First-principles data

compound	symmetry	case	method	remark	result
film of bcc Nb(100) on cubic SrS(100)	-	-	r²SCAN+rVV10	this method failed a lab check: work of separation	ideal work of separation 1.13 J/m2
Hf4GaGe	P4/nbm	1 + 1 superlattice	GGA-PBEsol	-	formation energy per atom -0.58 eV atom⁻¹
1T-GeTe2	P-3m1	neutral Te vacancy, Te-rich	r²SCAN+rVV10	-	ΔEf 0.16 eV
AgPSe3F6	C2/m	-	r²SCAN+rVV10	-	volume per atom 16.1 Å³/atom
CaTiN2	P4/nmm	-	r²SCAN	-	electron density-of-states effective mass 1.1 m₀; effective DOS Nc (T = 300 K) 3e+19 per cm³; energy difference between the first and second conduction bands 1.74 eV; hole effective mass mp* 0.58 m₀; density-of-states mass md* for holes 1.2 m₀; valence-band effective DOS at 300 K 3.4e+19 per cm³
monoclinic CoSnS	No. 14	-	r²SCAN shifted to the HSE06 gap	-	computed energy difference ΔE (absorption onset minus band gap) 0.36 eV; energy at which direct absorption first reaches 10 per micrometre 1.03 eV; α_dir(589 nm) 59 per μm; ideal solar conversion efficiency of a 0.5 micron thick PV cell without phonon-assisted absorption 8.5 %
trigonal gadolinium oxyselenide	No. 164	-	r²SCAN	-	net spin moment 0.00 μB/atom
orthorhombic LaPd2Al3	No. 63	-	r²SCAN	-	La 5d PDOS at EF (states/eV/La atom) 0.95; La 4f PDOS at EF (states/eV/La atom) 0.071; Pd 4d PDOS at EF (states/eV/Pd atom) 0.25; Al 3p PDOS at EF (states/eV/Al atom) 0.30
hexagonal K3Nb3Si2O13	No. 190	-	r²SCAN	-	E_above_hull 7 meV per atom; E_coh per atom 6.11 eV atom⁻¹; density 3.89 g/cm^3
tetragonal SrCu2O4	No. 88	V_Cu center, in equilibrium with the host's decomposition products	r²SCAN with HSE06 band edges	further charges may be stable	defect formation energy at the valence band maximum (q = +2) 1.14 eV; defect formation energy at the valence band maximum (q = +1) 1.88 eV; defect formation energy at the valence band maximum (q = 0) 4.00 eV; defect formation energy at the valence band maximum (q = -1) 5.98 eV; defect formation energy at the valence band maximum (q = -2) 8.95 eV; defect formation energy at the valence band maximum (q = -3) 11.56 eV
orthorhombic MgHg3Se2Te2	No. 25	-	SOGGA11	-	computed maximum gap around the Fermi energy 0.696 eV; computed ε(lowest unoccupied) − ε(highest occupied) 0.696 eV
tetragonal Ag8In	No. 139	-	r²SCAN	-	plasma energy ħω_p 7.76 eV; √⟨v_F²⟩ 12.3 ×10⁵ m/s; ρ0λ product 10.4 ×10⁻¹⁶ Ω m²; ħω_p,min 7.64 eV; largest principal value of ωp 8.00 eV; electrical resistivity times electron mean free path (ρ·λ) for transport along the best axis 9.63 ×10⁻¹⁶ Ω m²
cubic AlGaBr6	No. 225	-	HSE	doubtful: it includes the strain energy of another functional's geometry	formation energy per atom -0.72 eV atom⁻¹
HfSTe	P2/m	-	optB88-vdW	doubtful: it includes the strain energy of another functional's geometry	formation energy per atom -1.33 eV atom⁻¹
monoclinic BaMg3TiN4	No. 8	K_Ba center	r²SCAN with HSE06 band edges	further charges may be stable	zero-phonon line for electron capture in charge state 0 2.75 eV; reorganisation energy λ for electron capture by a centre of charge 0 0.49 eV; average phonon energy ⟨ħω⟩ for electron trapping at a defect of charge 0 57 meV; S (Huang–Rhys, lower bound) for e⁻ capture at q = 0 8.6; classical CC-diagram barrier to nonradiative electron trapping by a defect of charge 0 2.61 eV; emission peak energy for radiative electron capture in charge state 0 2.26 eV
triclinic CoNi7Pt4	No. 2	-	r²SCAN	-	unsigned on-site spin magnetic moment (Co, w/ SOC) 2.12 Bohr magnetons; unsigned on-site spin magnetic moment (Ni, w/ SOC) 0.89 Bohr magnetons; unsigned on-site spin magnetic moment (Pt, w/ SOC) 0.34 Bohr magnetons; spin contribution to the total magnetic moment with SOC 9.03 μB per formula unit
film of monoclinic NbSb2(001) on monoclinic Cu2GeS3(010)	-	-	r²SCAN+rVV10	-	shortest distance across the interface 2.48 angstrom; interface dipole Δ -1.10 eV
rhombohedral NaZnCl3	No. 148	-	GGA-PBEsol	-	lowest zone-centre optic mode frequency (negative when imaginary) 72.34 cm⁻¹
KPd2O3	R-3m	electrons	HSE06+SOC	-	S at carrier concentration 1e+18 cm⁻³ and T = 300 K -741 uV/K; S at carrier concentration 1e+19 cm⁻³ and T = 300 K -542 uV/K; S at carrier concentration 1e+20 cm⁻³ and T = 300 K -344 uV/K; S at carrier concentration 1e+21 cm⁻³ and T = 300 K -148 uV/K
Au7Zn2Ga2	C2/m	-	r²SCAN	-	bare Drude plasma energy 4.88 eV; lowest principal unscreened plasma frequency 4.46 eV; plasmonic figure of merit −ε′/ε″ at 633 nm 0.67; solar absorptance αs (opaque) 30 %; VLT (10 nm film) 22 %; spectral width of the indefinite-permittivity range 0.00 eV
cubic hafnium monosilicide	No. 225	-	GGA-PBEsol	-	electronic density of states near the Fermi level (within about 0.4 eV) 0.287 states/eV per atom; arithmetic mean of the Voigt and Reuss shear moduli 43.53 GPa; E_Hill 117.3 GPa; elastic stiffness coefficient c11 305.0 GPa; elastic stiffness coefficient c12 39.50 GPa; elastic stiffness coefficient c44 15.84 GPa
kotulskite (palladium monotelluride)	-	-	GGA-PBEsol	-	ωln 9.8 meV; λL (clean limit) 43 nm; superconducting coherence length in the clean limit 164 nm; Fermi-surface variation of the superconducting energy gap Δ 38 %; electron–phonon coupling constant times mean square phonon energy 95 meV²
tetragonal HfCoBC	No. 129	-	r²SCAN	-	interband imaginary permittivity ε″ at 3 eV 12; interband imaginary permittivity ε″ at 5 eV 9.5
hexagonal Ca3PdSn3Ge2	No. 189	-	r²SCAN	-	incompressibility 60 GPa
orthorhombic W2MoSi6	No. 69	-	LDA (VWN)	-	electronic density of states near the Fermi level (within about 0.2 eV) 0.080 states/eV per atom
monoclinic Gd2Ta2O7Cl2	No. 12	-	r²SCAN	-	E_above_hull 0.0 meV per atom; E_coh per atom 6.84 eV atom⁻¹; density 7.67 g/cm^3; ΔHf (incl. SOC) -3.260 eV atom⁻¹
(100)-oriented monoclinic Pd6Au2Ag surface	No. 12	8.4-Å-thick slab	TM	-	computed band gap 0.00 eV
tetragonal Sr5Bi3F	No. 140	holes	HSE06+SOC	-	(S²σ/τ)_max at T = 600 K subject to abs(S) ≥ 100 μV/K 6.4 ×10¹⁰ W/(m K² s)
cubic Au3Ga	No. 221	-	PBEsol+D3(BJ)	-	electronic density of states near the Fermi level (within about 0.4 eV) 0.388 states/eV per atom
ML PtSe2 on an Ir(111) electrode	-	-	r²SCAN+rVV10	-	unrelaxed separation energy per unit area 1.65 J/m2; interlayer distance 2.32 angstrom; contact work function 5.63 eV; vacuum level with the sheet relative to that without it -0.538 eV
tetragonal Nb2Ir2GaSb	No. 122	Sn_Sb center	HSE	-	acceptor ionization energy (0/−1) 0.00 eV; Ec − ε(0/−1) 0.97 eV
rhombohedral Fe3In2S2	No. 166	-	r²SCAN	-	reflectance at a wavelength of 450 nm 40 %; reflectance at a wavelength of 550 nm 44 %; reflectance at a wavelength of 633 nm 45 %; reflectance at a wavelength of 650 nm 46 %